Simulation summary

Ba2Ca2SbBiSe (I4mm) by PET-MAD-S 1.6 (machine-learned potential) → volume of the unit cell (Z = 2) 530.8 Å³
In2GaAs2Sb (Imm2) by PET-OMat-S+D3(BJ) (machine-learned potential) → cell volume 342.9 Å³, number of formula units Z 2
TiNb4C4 (I4/m) by DFT-r2SCAN → cell volume 220.9 Å³, number of formula units Z 2
Ba2TiNbO6 (P4/mmm) by DFT-PBEsol → unit cell volume 131.0 Å³, number of formula units Z 1, volume per atom 13.10 Å³
CuGe2P3 (Cc) by PET-OMAD-S (machine-learned potential) → conventional cell volume 454.7 Å³, number of atoms in the cell 24
Ni4LiCu (P2/m) by r2SCAN+rVV10 → unit cell volume 63.96 Å³, number of atoms in the cell 6
CaBiSe2F (P4/nmm) by DFT-PBEsol → unit cell volume 232.5 Å³, number of atoms in the cell 10, volume per atom 23.25 Å³
KLi2As (R3m) by DFT (LDA) → volume of the conventional unit cell (hexagonal axes, Z = 3) 286.8 Å³
MnCO3 (manganous carbonate) (P2/c) by r2SCAN+U → unit cell volume (Z = 2) 107.2 Å³, volume per atom 10.72 Å³
WMoS4 (R3m) by DFT (LDA) → unit-cell volume (hexagonal axes) 307.2 Å³, number of formula units Z 3
farringtonite magnesium orthophosphate (P21/c) by DFT-r2SCAN → volume of the conventional unit cell 315.1 Å³, number of atoms in the cell 26
KCrCl3 (Pbam) by r2SCAN+U → unit cell volume 246.1 Å³, number of formula units Z 2